formula & space group & system & method & result \\
\hline
YNiZn2 & Cmcm & - & DFT-r2SCAN & mean ε2 over 800–2500 nm (interband only, no Drude term) 35 \\
bismuth telluride (Bi₂Te₃) & Fddd & temperature: 600, bands: hse06, doping: 19 & Boltzmann transport with scattering in proportion to the density of states (r2SCAN's bands fitted to HSE06's, with spin-orbit coupling) & thermopower at n = 10¹⁹ cm⁻³ and T = 600 K with a scattering rate proportional to the density of states -214 μV K⁻¹; thermoelectric power for 10¹⁹ holes/cm³ at 600 K in the DOS scattering model -258 μV K⁻¹ \\
FeCeCl₆ & C2/m & - & r2SCAN+U+rVV10 & average QTAIM atomic volume of Ce 17.7 Å^3; average QTAIM atomic volume of Fe 10.7 Å^3; average QTAIM atomic volume of Cl 29.7 Å^3 \\
silver metaphosphate (AgPO₃) & P2₁/c & lithium substituting for silver, at the allowed chemical potentials that minimize its formation energy & r2SCAN with HSE06 band edges & formation energy with the Fermi level at midgap 0.52 eV \\
CdSbP & P4122 & temperature: 600, bands: hse06, carriers: electrons, doping: 19 & phonons at Γ and the response to a field (r2SCAN) & AMSET input static dielectric constant ε_0 19.0; ħω_po 13 meV \\
CuAu-I-type platinum manganese (001)/cubic germanium(100) stack & - & - & r2SCAN+rVV10 & shortest distance across the interface 2.53 Å; interface dipole barrier 0.558 eV \\
MnZnLi₂Cl₆ & R3 & - & r2SCAN+U & CBM effective mass 0.66 m0 \\
Ta₄VO₂₅As₅ & P4/n & - & r2SCAN+D4 & incompressibility 77 GPa \\